DFT results

With PET-OMat-S (machine-learned potential), we obtain for Sn$_4$Ge$_7$Pb (No. 156) a unit cell volume (12 atoms) of 355.9 Å³.

With r2SCAN, we obtain for Na$_2$Cd$_2$F$_7$ (No. 65) a unit cell volume (Z = 2) of 313.7 Å³.

Calculations on ordered Al$_{0.75}$Ga$_{0.25}$P (No. 215) with MACE-MPA-0+D3(BJ) (machine-learned potential) yield a unit cell volume (8 atoms) of 161.5 Å³ and a volume per atom of 20.18 Å³.

Calculations on Al$_5$Sb$_3$Se$_3$ (No. 25) with r²SCAN+SOC yield a unit cell volume of 312.7 Å³ and a number of atoms in the cell of 11.

With r2SCAN, we obtain for V$_3$N$_2$ (No. 167) a unit cell volume (hexagonal axes, 30 atoms) of 291.3 Å³.

With MACE-MPA-0 (machine-learned potential), we obtain for NpPd3 (P63/mmc) a unit cell volume of 285.8 Å³ and a number of atoms in the cell of 16.

Calculations on EuIn$_2$ (No. 74) with r2SCAN yield a unit cell volume of 338.3 Å³ and a number of formula units Z of 4.

Calculations on SiGeS2 (C2) with r²SCAN+D3(BJ) yield a unit cell volume of 197.6 Å³, a number of formula units Z of 2 and a volume per atom of 24.70 Å³.

Calculations on Ca2MnTaO6 (P21/m) with r2SCAN yield a unit cell volume of 235.0 Å³ and a number of formula units Z of 2.

Calculations on PbSeS (No. 115) with rev-vdW-DF2 yield a unit cell volume of 168.7 Å³, a number of atoms in the cell of 6 and a volume per atom of 28.12 Å³.

Calculations on Mg$_3$VNi$_2$ (No. 227) with r2SCAN yield a unit cell volume (96 atoms) of 1486 Å³.

With PBE, we obtain for Zr2Pt2GeSi (R3m) a unit cell volume (hexagonal axes) of 351.8 Å³ and a number of formula units Z of 3.

With r²SCAN+rVV10, we obtain for NbPTe$_3$Se (No. 15) a unit cell volume (144 atoms) of 3757 Å³ and a volume per atom of 26.09 Å³.

Calculations on PtIn6Ge2O9 (Fm-3m) with PBE yield a unit cell volume of 1074 Å³ and a number of formula units Z of 4.

With r²SCAN+rVV10, we obtain for Cs$_2$RbBiCl$_6$ (No. 14) a unit cell volume (20 atoms) of 722.2 Å³ and a volume per atom of 36.11 Å³.

With r²SCAN+rVV10, we obtain for FrHPo (No. 38) a unit cell volume (12 atoms) of 452.3 Å³ and a volume per atom of 37.69 Å³.

Calculations on Mo2C (P-31m) with SevenNet-l3i5 (machine-learned potential) yield a unit cell volume of 113.4 Å³, a number of formula units Z of 3 and a volume per atom of 12.60 Å³.

With r²SCAN+SOC, we obtain for CuAl$_7$ (No. 123) a unit cell volume (Z = 1) of 122.2 Å³.

Calculations on NaPbF$_3$ (No. 161) with r²SCAN+rVV10 yield a unit cell volume (hexagonal axes, Z = 6) of 458.7 Å³.

With PET-MAD-S 1.6 (machine-learned potential), we obtain for Ti2TaSi3 (Cmmm) a unit cell volume of 178.4 Å³, a number of formula units Z of 2 and a volume per atom of 14.86 Å³.

With PBEsol, we obtain for Sr2Au2Bi (Cmmm) a unit cell volume (10 atoms) of 273.4 Å³.

With r2SCAN, we obtain for BaAgInGa$_2$ (No. 44) a unit cell volume (Z = 2) of 246.2 Å³.

With r²SCAN+rVV10, we obtain for Na3TaTe4 (I-43m) a unit cell volume of 505.0 Å³, a number of formula units Z of 2 and a volume per atom of 31.56 Å³.

Calculations on Cs$_4$I$_3$Cl (No. 65) with r²SCAN+rVV10 yield a unit cell volume of 842.6 Å³, a number of formula units Z of 2 and a volume per atom of 52.66 Å³.